First-principles data

Within DFT-PBEsol, TaSbO (P21/c) is found to have a unit cell volume of 208.7 Å³, a number of formula units Z of 4 and a volume per atom of 17.39 Å³.